First-principles data

crystal	space group	functional	result
CaZn2GaSi	I-4m2, tetragonal	r2SCAN meta-GGA	unscreened intraband plasma energy 5.62 eV; unscreened plasma energy (minimum over polarisation directions) 2.27 eV; lowest volume plasmon energy Ep 13.79 eV; −ε1/ε2 at 633 nm 0.11; percentage of solar radiation absorbed by an opaque slab 39 %; daylight transmittance of a 10 nm film 19 %
RbAu2Pb2	C2/m, monoclinic	r2SCAN meta-GGA	unscreened intraband plasma energy 3.67 eV; unscreened plasma energy (minimum over polarisation directions) 2.03 eV; lowest volume plasmon energy Ep 9.31 eV; percentage of solar radiation absorbed by an opaque slab 50 %; daylight transmittance of a 10 nm film 29 %; spectral width of the hyperbolic regime 0.00 eV